Calculated properties

| formula | symmetry | method | remark | result |
|---|---|---|---|---|
| titanium molybdenum silicide (Ti3MoSi4) | Pmmm, #47 | PBEsol | - | unit cell volume 113.0 Å³; number of atoms in the cell 8 |
| Li-Pd-Ga compound LiPdGa2 | Fm-3m, #225 | r²SCAN | - | unit cell volume 227.8 Å³; number of formula units Z 4 |
| LiSbSe2 | Cm, #8 | r²SCAN | - | volume of the conventional unit cell (Z = 2) 195.4 Å³; volume per atom 24.43 Å³ |
| RuNi2Ge4 | R-3m | r2SCAN+rVV10 | - | volume of the unit cell (hexagonal axes) 310.5 Å³; number of atoms in the cell 21; volume per atom 14.79 Å³ |
| FeTcF7 | P-1 | r2SCAN+U | - | volume of the conventional unit cell (Z = 1) 111.2 Å³ |
| TlInF2 | Amm2 | HSE06 | - | conventional cell volume 185.2 Å³; number of atoms in the cell 8 |
| Ag2GePbS4 | Ama2, #40 | r²SCAN | - | cell volume 729.3 Å³; number of formula units Z 4 |
| FINa | I4/mmm, #139 | r²SCAN | - | volume of the unit cell 289.5 Å³; number of formula units Z 4 |
| Nb-W-Mo compound Nb2WMo2 | Cmcm, #63 | r²SCAN | - | volume of the conventional unit cell 330.6 Å³; number of atoms in the cell 20 |
| Co-Ni-Al compound CoNiAl | P3m1, #156 | PBEsol | - | cell volume V 70.67 Å³; number of formula units Z 2 |
| Zr2SnGeO8 | Cmm2 | WC | - | volume of the unit cell 287.2 Å³; number of atoms in the cell 24; volume per atom 11.97 Å³ |
| Ba-Fe-Sn compound BaFeSn | P-1, #2 | r²SCAN | - | conventional cell volume (Z = 26) 2373 Å³ |
| BrINbS2 | P-1, #2 | rVV10 | - | cell volume (10 atoms) 269.9 Å³; volume per atom 26.99 Å³ |
| ordered In0.5Ga0.5AlO3 | R3, #146 | PBEsol | - | volume of the conventional unit cell (hexagonal axes) 294.7 Å³; number of atoms in the cell 30 |
| ZnHgTe2 | P-4m2 | PBE | - | volume of the conventional unit cell 133.4 Å³; number of formula units Z 1 |
| tantalum boride (Ta3B4) | Immm, #71 | HSE03 | - | unit cell volume 143.9 Å³; number of formula units Z 2 |
| BO6Sb3 | P21, #4 | r2SCAN+rVV10 | - | unit-cell volume 319.2 Å³; number of formula units Z 2; volume per atom 15.96 Å³ |
| AISe | R-3m, #166 | PBEsol | - | volume of the unit cell (hexagonal axes, 12 atoms) 259.9 Å³ |
| NaSc3Ti6Ta4NS25 | P3 | r²SCAN | - | unit-cell volume (Z = 1) 927.6 Å³ |
| La-Li-Bi compound LaLiBi2 | P4/nmm, #129 | HSE06 | - | cell volume V (8 atoms) 224.5 Å³; volume per atom 28.06 Å³ |
| Cd2Sn3O8 | C2/m | SevenNet-l3i5 (machine-learned potential) | - | cell volume (26 atoms) 370.8 Å³ |
| LaAlIn2O6 | R-3 | TM | - | conventional cell volume (hexagonal axes, Z = 3) 417.5 Å³ |
| Bi | Pnma | LDA | doubtful | cell volume V 130.2 Å³; number of atoms in the cell 4; volume per atom 32.55 Å³ |
| layered hexagonal MgMoN2 | - | r²SCAN | - | conventional cell volume (Z = 2) 77.12 Å³ |
| I3O3Tl2 | Cm, #8 | r2SCAN+rVV10 | - | cell volume V (32 atoms) 853.8 Å³; volume per atom 26.68 Å³ |
| Sr2Ga2O5 | Ima2 | r²SCAN | - | volume of the unit cell (36 atoms) 477.0 Å³ |
| AsCl5Fr2 | I4mm, #107 | PET-MAD-S 1.6 (machine-learned potential) | - | volume of the unit cell 554.2 Å³; number of atoms in the cell 16 |
| Y3Sb5O12 | I-43m | r²SCAN | - | cell volume V (80 atoms) 1255 Å³; volume per atom 15.69 Å³ |
| FePtNi2 | Pmm2 | PBEsol | - | unit-cell volume 48.11 Å³; number of formula units Z 1; volume per atom 12.03 Å³ |
| yttrium scandium thallium selenide (YScTl2Se4) | P2/m, #10 | r²SCAN | - | cell volume 221.6 Å³; number of atoms in the cell 8 |
| Ce-Rh-Sn compound CeRhSn | P-62m, #189 | r²SCAN | - | volume of the conventional unit cell 197.4 Å³; number of atoms in the cell 9 |
| cadmium chromium oxide (Cd3CrO6) | P-1, #2 | r2SCAN+rVV10 | - | cell volume (20 atoms) 263.2 Å³; volume per atom 13.16 Å³ |